Computed values

BiTc3Zr4Sr (P4/nmm)
functional: r2SCAN
total spin moment: 0.00 μB per formula unit

Ni5La2B4 (C2/m)
functional: r²SCAN+rVV10
total magnetic moment: 0.00 μB/formula unit

Sn7Cd8Cu16GeTe32 (I-42m)
functional: r²SCAN+rVV10
total magnetic moment: 0.00 μB per formula unit

LiTiPtGa (P63mc)
functional: HSE06
total magnetic moment: 0.00 μB per formula unit

Rb2Ba2OTe2 (I4/mmm)
functional: r2SCAN
magnetic moment: 0.00 μB per formula unit

ScZr29In5CBi18 (P312)
functional: r2SCAN
net moment: 0.00 μB/formula unit

Rh3Te2 (Cmcm)
functional: r2SCAN
magnetic moment: 0.00 μB/formula unit

ZnRh2Fe (P4/mmm)
functional: r2SCAN
magnetic moment: 0.00 μB/formula unit

MnAs2F12 (I-42d)
functional: r²SCAN+U
net magnetisation per formula unit: 0.00 μ_B

AlV2As3 (I4/mmm)
functional: r²SCAN+rVV10
net moment per formula unit: 0.00 μB

CuFeRe2 (Pmm2)
functional: PBE
remark: another spin order may be lower
total spin moment: 1.46 μB per formula unit

Cs2LiP (Cmcm)
functional: r2SCAN
magnetic moment per formula unit: 0.00 μB

CaCu3Os4O12 (Im-3)
functional: r²SCAN+U
total magnetic moment: 0.00 μB per formula unit

Ag4VHf5 (Cmmm)
functional: HSE06
total magnetic moment: 0.43 μB per formula unit

Ti2SbS6 (C2/m)
functional: r²SCAN+rVV10
total spin moment per formula unit: 0.00 μB

Ni3V2O8 (Cmce)
functional: vdW-DF2
remark: in its own antiferromagnetic order
magnetic moment: 0.00 μB per formula unit

Bi3Pt (Im-3)
functional: r2SCAN
magnetic moment: 0.00 μB per formula unit

Mn2Ba3O8 (R-3m)
functional: r2SCAN
net magnetic moment: 0.00 μB/formula unit

Pd6PtCo7 (P4/mmm)
functional: MS2
remark: another spin order may be lower
total magnetic moment: 15.72 μB per formula unit

Ga3Rh2Ba (Cmcm)
functional: r2SCAN
total spin moment: 0.00 μB per formula unit

CdKCl3 (Pnma)
functional: PBE
magnetic moment: 0.00 μB per formula unit

Ca2TiO4 (Pbam)
functional: HSE06
magnetic moment per formula unit: 0.00 μB

CoMnBaAs2 (I-4m2)
functional: PBE
remark: doubtful; other calculations of this phase find no net moment
total spin moment per formula unit: 1.84 μB

BiMgK (P4/nmm)
functional: r²SCAN+rVV10
total spin moment per formula unit: 0.00 μB

FeSn3 (Cmce)
functional: PBE
total magnetic moment: 0.00 μB per formula unit

AgTl2BrCl3 (Amm2)
functional: r²SCAN+rVV10
magnetic moment: 0.00 μB per formula unit

Y2SbO2 (I4/mmm)
functional: r²SCAN+rVV10
total spin moment: 0.00 μB per formula unit

MgSiO3 (Pm-3m)
functional: r2SCAN
magnetic moment: 0.00 μB per formula unit

Ga2Fe3Ag3O3F12 (R32)
functional: r2SCAN
net magnetic moment: 0.00 μB/formula unit

CrPdRbF6 (P4/nmm)
functional: r²SCAN+U
total magnetic moment: 5.00 μB per formula unit

Au3CuLu3CaSi4 (P63/mmc)
functional: r2SCAN
magnetic moment per formula unit: 0.00 μB

Co3PdPt2 (P3m1)
functional: PBEsol
remark: another spin order may be lower
net magnetic moment: 6.30 μB/formula unit